First-principles data

- beryllium telluride (BeTe) (space group F-43m), carriers: holes: PBEsol, with HSE06's band energies full-matrix-element hole mobility along the axis where it is largest 520 cm2/V·s, p-type weighted mobility μ_p(m_d*/m_0)^(3/2) 260 cm2/V·s, hole momentum relaxation time 120 fs, absolute value of the Seebeck coefficient S at p = 10¹⁸ cm⁻³ (p-type, same model) 380 uV/K, percentage of hole resistivity due to acoustic phonon scattering (rounded to the nearest 5%) 30 %, hole density-of-states effective mass (HSE06 bands) 0.64 m0